Computed values

monoclinic NbTe2 (space group C2/m) was studied in r²SCAN+rVV10, where its isochoric heat capacity C_V at T = 50 K equals 28.8 J/(mol K), its isochoric heat capacity C_V at T = 100 K equals 54.0 J/(mol K), its isochoric heat capacity C_V at T = 200 K equals 68.1 J/(mol K), its isochoric heat capacity C_V at T = 298 K equals 71.7 J/(mol K), its isochoric heat capacity C_V at T = 600 K equals 74.1 J/(mol K) and its isochoric heat capacity C_V at T = 1000 K equals 74.4 J/(mol K).